DFT results

Q: What does DFT (r2SCAN) give for K3NaSr4Bi4 (space group P-3m1)?
A: The cell volume V is 436.0 Å³, the number of atoms in the cell is 12 and the volume per atom is 36.33 Å³.

Task: estimate the DFT (PBEsol) result for In2Ga3As5 (indium gallium arsenide) (space group R3m, rhombohedral).
Answer: cell volume V (hexagonal axes) 747.3 Å³ and number of atoms in the cell 30

Task: estimate the DFT (PBE) result for RuNiSi4 (ruthenium nickel silicide) (space group P4/mmm, tetragonal).
Answer: cell volume V (Z = 1) 85.59 Å³ and volume per atom 14.26 Å³

Q: What does DFT (r2SCAN) give for MnCo5Al4 intermetallic (space group P4/mmm, tetragonal)?
A: The cell volume V (10 atoms) is 113.9 Å³ and the volume per atom is 11.39 Å³.

Q: What does WC give for rock-salt PbSe?
A: The cell volume V is 231.1 Å³ and the number of formula units Z is 4.

Q: What does WC give for LaAgIn2 (space group R3m)?
A: The cell volume V (hexagonal axes) is 291.8 Å³, the number of atoms in the cell is 12 and the volume per atom is 24.31 Å³.

Task: estimate the PBE+D3 result for Ba2GdInTe5 (barium gadolinium indium telluride) (space group Cmc21, orthorhombic).
Answer: cell volume V 1275 Å³, number of formula units Z 4 and volume per atom 35.41 Å³

Task: estimate the DFT (PBEsol) result for Sn7C3 (tin carbide) (space group Cm, monoclinic).
Answer: cell volume V 472.7 Å³ and number of formula units Z 2

Task: estimate the r2SCAN+D3(BJ) result for HfSSe (space group C2/m).
Answer: cell volume V (Z = 4) 287.5 Å³

Task: estimate the DFT (r2SCAN) result for Th3W4N12 (space group Amm2).
Answer: cell volume V (38 atoms) 506.9 Å³

Q: What does DFT (r2SCAN) give for Rh2CoGe (rhodium cobalt germanide) (space group I4/mmm, tetragonal)?
A: The cell volume V (8 atoms) is 105.4 Å³.

Task: estimate the DFT (r2SCAN) result for cubic double perovskite Sr2MgTeO6 (space group Fm-3m, cubic).
Answer: cell volume V (Z = 4) 497.2 Å³